Calculated properties

formula & symmetry & system & method & isomer shift against Ru metal (Ru) [mm/s] & quadrupole coupling (Ru) [mm/s] & field gradient Vzz (Ru) [×10²¹ V/m²] & field gradient's asymmetry (Ru) \\
\hline
CuRuSb$_{6}$ & C2/m & ruthenium-99 Mössbauer spectra & r²SCAN+rVV10 & -0.45 & 0.20 & 2.61 & 0.85 \\
AsLiRu & P4/nmm & ruthenium-99 Mössbauer spectra & DFT-r2SCAN & -0.48 & 0.37 & 4.73 & 0.00 \\
Ir$_{4}$RuSc$_{5}$ & P4/mmm & ruthenium-99 Mössbauer spectra & DFT-r2SCAN & -0.13 & 0.18 & 2.34 & 0.00 \\
PtRu$_{2}$ & P$\bar{3}$m1 & ruthenium-99 Mössbauer spectra & DFT-r2SCAN & -0.05 & 0.15 & 1.96 & 0.00 \\
RuO2 & Pbcn & 99Ru Mössbauer spectrum & DFT-r2SCAN & -0.29 & -0.47 & -6.03 & 0.42 \\